Simulation summary

DFT (r2SCAN) gives monoclinic TaPd₅ (space group C2/m) a mean separation ⟨d⟩ between palladium and its 12 closest neighbors of 2.780 angstrom.